Computed values

Within PBEsol, a Hf substitutional on La (Hf(La)) (next to 1 Bi, 2 Ge and 3 Te) in La₄GeBiTe₂ in P2/m, No. 10 (1/16 substitution) is found to have an a-axis length of 7.765 angstrom, a lattice parameter b of 4.475 angstrom, a c of 7.812 angstrom, an avg. dopant–NN distance (6 neighbors) of 3.008 angstrom and a volumetric strain based on volume per atom of -2.037 %. Within HSE06, Ag2Cr2RhS6 in C2/m is found to have a computed spin-resolved band gap (one channel) of 2.55 eV. RbLaO₂(101̄4) deposited on Si(110), coincidence cell 4 was studied in r²SCAN+rVV10, where its work per unit area to separate the interface into two free surfaces equals 1.20 J/m², its smallest cross-interface atomic separation equals 1.70 angstrom and its interfacial dipole equals -3.76 eV. La₂Rh₃CuAl₄ in P4̄m2, No. 115 was studied in r²SCAN, where its unscreened plasma energy of the conduction electrons equals 4.29 eV, its minimum unscreened plasma energy over polarizations equals 3.06 eV, its lowest plasmon frequency equals 13.82 eV, its Q_LSP (−ε′/ε″) at 633 nm equals 0.29, its absorptance averaged over the solar spectrum in the opaque limit equals 36 % and its luminous transmittance of a 10 nm thick film equals 26 %. layered LiMoO₂ in R3̄m, No. 166 was studied in r²SCAN+rVV10, where its formation energy per atom equals -2.0 eV/atom. Within r²SCAN+SOC, LiGaSiO₄ in Pna2₁, No. 33 is found to have a r2SCAN+SOC band gap of 5.01 eV. Within HSE06, the (1 1 0) Cu₂Al₂Se₃S surface in C2, No. 5 (Cu-terminated, with Se beneath, from the bulk band edges) is found to have a surface ionization energy of 5.9 eV. Y₄CN in Imma, No. 74 was studied in r²SCAN, where its real dielectric function ε1(633 nm) equals 3.8 and its dielectric loss factor ε″ at 633 nm wavelength equals 11. YO in R3̄m, No. 166 was studied in r²SCAN, where its EFG tensor eigenvalue Vzz for O equals -2.30 ×10²¹ V/m², its EFG asymmetry parameter η at the O site equals 0.00, its modulus of the oxygen nuclear quadrupole coupling e²Qq/h equals 1.42 MHz and its max. NQR freq. (O) equals 0.427 MHz. the (1 1 0) Ta₂NiRu surface in Cmcm, No. 63 was studied in r²SCAN, where its workfunction equals 4.1 eV. Within r²SCAN, Zr₂PtGa₃ in Fmmm, No. 69 is found to have a shortest Pt–Ga distance of 2.49 angstrom, a shortest Zr–Ga distance of 2.94 angstrom and a shortest Zr–Pt distance of 2.95 angstrom. Within HSE06, Ce₅Ho₃N₈ in R3̄m, No. 166 (remark: 4f moments left out) is found to have a max abs(m) in Ce atomic spheres of 0.88 μ_B. Within r²SCAN, UIrB₃ in P6₃/mmc, No. 194 is found to have an interband part of Im ε(ω) at a photon energy of 0.5 eV of 34, an interband part of Im ε(ω) at a photon energy of 0.75 eV of 25, an interband part of Im ε(ω) at a photon energy of 1 eV of 20, an interband part of Im ε(ω) at a photon energy of 1.25 eV of 20, an interband part of Im ε(ω) at a photon energy of 1.5 eV of 20 and an interband part of Im ε(ω) at a photon energy of 2 eV of 22. ordered P₂Se₀.₂₅S₀.₇₅ in Cm, No. 8 was studied in r²SCAN+rVV10, where its conduction-band effective mass equals 0.36 m_e. Mg₆PdSn₂ in P6̄2m, No. 189 was studied in r²SCAN, where its Fermi-level density of states equals 0.34 per eV per atom. VAs₂O₇ in P2₁, No. 4 (T = 600 K) was studied in r²SCAN+U, where its lattice thermal conductivity κL in the a direction equals 2.1 W m-1 K-1, its κL along b equals 1.4 W m-1 K-1 and its lattice thermal conductivity κl in the c direction equals 1.7 W m-1 K-1. Within r²SCAN, Sr₄Sn₄O₁₁ in Pm, No. 6 is found to have an elastic constant C44 of 78.2 GPa, an elastic constant C55 of 65.2 GPa, an elastic constant C66 of 68.4 GPa, an elastic constant C15 of 0.0 GPa, an elastic constant C25 of -8.2 GPa and an elastic constant C35 of -1.3 GPa. Electrons in ZrTiSe4 in P2/m was studied in HSE06+SOC, where its thermopower S with 1e+18 carriers/cm³ at 900 K equals 62 uV/K, its thermopower S with 1e+19 carriers/cm³ at 900 K equals 6 uV/K, its thermopower S with 1e+20 carriers/cm³ at 900 K equals -260 uV/K and its thermopower S with 1e+21 carriers/cm³ at 900 K equals -158 uV/K. Within SCAN, BaSrTi₂O₆ in Fm3̄m, No. 225 is found to have a cell volume per atom of 12 Å³ per atom. Within r²SCAN+SOC, CaZnSi₃O₈ in P1̄, No. 2 is found to have a VB spin splitting of 0.00 meV, a coefficient α of the SOC-induced valence-band spin splitting of 0.00 eV Å, a spin splitting of the conduction band of 0.00 meV and a spin-splitting coefficient α for conduction electrons of 0.00 eV Å. AgZnAl₂ in P4mm, No. 99 was studied in r²SCAN, where its plasma frequency equals 9.03 eV, its rms band velocity at the Fermi level equals 11.6 ×10⁵ m/s, its ρλ equals 7.52 ×10⁻¹⁶ Ω m², its plasma frequency along the direction where it is lowest equals 8.00 eV, its largest principal plasma frequency equals 9.50 eV and its figure of merit ρλ along the optimal transport axis equals 6.86 ×10⁻¹⁶ Ω m². Within r²SCAN+rVV10, K₄OBr₂ in I4/mmm, No. 139 is found to have a bulk elastic modulus of 20 GPa. YMnIr in Imma, No. 74 was studied in r²SCAN, where its interband part of Im ε(ω) at a photon energy of 0.5 eV equals 48, its interband part of Im ε(ω) at a photon energy of 0.75 eV equals 36, its interband part of Im ε(ω) at a photon energy of 1 eV equals 36, its interband part of Im ε(ω) at a photon energy of 1.25 eV equals 32, its interband part of Im ε(ω) at a photon energy of 1.5 eV equals 25 and its interband part of Im ε(ω) at a photon energy of 2 eV equals 20. Within HSE06, Ba₃AsN in C2/m, No. 12 is found to have a high-frequency dielectric constant ε∞ of 8.21, a refractive index n of 2.87, a birefringence of 0.250, a sub-bandgap reflectance of 0.233 and an αel of 25.4 Å³ per formula unit. Within MACE-MPA-0 (machine-learned potential), Ca₂Ni₆Cu₃Ag in Imm2, No. 44 (uniaxial strain ε = +0.75% along [001]) is found to have an elastic strain energy of 0.321 meV atom⁻¹ and a uniaxial stress (tension positive) of 0.918 GPa. TiSi in Cmcm, No. 63 was studied in r²SCAN, where its spectral reflectance R(λ) at 450 nm equals 46 %, its spectral reflectance R(λ) at 550 nm equals 48 %, its spectral reflectance R(λ) at 633 nm equals 51 % and its spectral reflectance R(λ) at 650 nm equals 51 %. The (10-12) surface of HfN in P63/mmc was studied in r²SCAN, where its workfunction equals 3.6 eV. In experiments on HfN (Fm-3m), the work function is 3.7 eV. Y₄MgCr₃O₁₂ in P1̄, No. 2 was studied in r²SCAN+U, where its elastic constant C11 equals 307 GPa, its elastic constant C12 equals 146 GPa, its elastic constant C13 equals 119 GPa, its elastic constant C22 equals 317 GPa, its elastic constant C23 equals 126 GPa and its elastic constant C33 equals 325 GPa. Within r²SCAN+U, Mn₄Rh₃O₁₄ in P4₂/mnm, No. 136 (remark: the magnetic order is undecided) is found to have a magnetic moment of 0.1 μ_B/atom. Cs₂AgF₆ in I4/mmm, No. 139 was studied in r²SCAN, where its density ρ equals 4.37 g/cm^3. Within r²SCAN+rVV10, C₈H₁₀Br₂ in C2/c, No. 15 is found to have a formation energy per atom of 0.0 eV/atom. Within r²SCAN, Pd₄Au₂Ga in P1, No. 1 is found to have a plasma frequency of 4.33 eV, an rms band velocity at the Fermi level of 5.83 ×10⁵ m/s, a ρλ of 16.2 ×10⁻¹⁶ Ω m², a plasma frequency along the direction where it is lowest of 3.95 eV, a largest principal plasma frequency of 4.76 eV and a figure of merit ρλ along the optimal transport axis of 13.6 ×10⁻¹⁶ Ω m².